Computed values

Crystal; Space group; Method; Result
SrOHCl; No. 186; r²SCAN+rVV10; cell volume (8 atoms) 145.8 Å³
MoNbS4; No. 10; rev-vdW-DF2; cell volume (Z = 1) 111.5 Å³
GeSi3; No. 156; GFN1-xTB (tight binding); "cell volume 270.8 Å³; number of formula units Z 3; volume per atom 22.56 Å³"
face-centered cubic Pd; -; DFT (LDA); "cell volume 56.70 Å³; number of atoms in the cell 4; volume per atom 14.17 Å³"